First-principles data

When monoclinic C16H16N2O4S (P21, monoclinic) is calculated with r²SCAN+rVV10, the electron density of states mass is 6.4 m_e, the effective density of conduction states at 300 K is 4.1e+20 per cm³, the distance to the next conduction band is 0.00 eV, the hole mass is 5.3 m_e, the hole density of states mass is 5.0 m_e and the effective density of valence states at 300 K is 2.8e+20 per cm³. We ran r²SCAN on tetragonal Sc3Zn2Ga (P4/mmm, tetragonal) and found that its resistivity from phonons at 300 K (in the basal plane) is 31.74 μΩ cm, its resistivity from phonons at 300 K (along c) is 33.29 μΩ cm, its electron-phonon coupling constant λ is 0.298 and its electrons' mean free path at 300 K is 4.951 nm. We ran r²SCAN+rVV10 on orthorhombic Cu2Hg2SnSe5 (C2221, orthorhombic) and found that its formation energy is -0.29 eV/atom. When PaVO5 (Pnma) is calculated with HSE06 with spin-orbit coupling, the calculated band gap is 4.29 eV. We ran r²SCAN+rVV10 on monoclinic K2AgInCl6 (P21/c, monoclinic) and found that its energy above hull is 0.0 meV/atom, its cohesive energy is 3.23 eV/atom and its density is 3.29 g/cm³. We ran HSE06 on triclinic Cd2Mn2SSe3 (P1, triclinic) (-1.2% uniaxial strain parallel to [001]) and found that its calculated band gap is 2.34 eV. We ran PBEsol on the (11-20) surface of rhombohedral V2CoNiSi2 (R-3m, rhombohedral) (d_slab = 7.6 Å) and found that its magnetic moment is 0.37 μB/atom. When Mo2As3 (C2/m) (-2% uniaxial strain along [001]) is calculated with CHGNet 0.3.0 (machine-learned potential), the energy relative to the unstrained cell is 0.742 meV/atom and the uniaxial stress, positive in tension is -1.189 GPa.